r²SCAN predicts that Ca<sub>2</sub>Rh<sub>3</sub>Sb (calcium rhodium antimonide) in R-3m has an energy above the convex hull of 0.0 meV per atom, a cohesive energy E<sub>c</sub> of 4.53 eV atom⁻¹, a DOS at the Fermi level of 0.52 per eV per atom, a γ<sub>bare</sub> of 7.32 mJ/(mol K²), a density of 7.43 g/cm³ and a formation energy per atom including spin-orbit coupling of -0.686 eV atom⁻¹.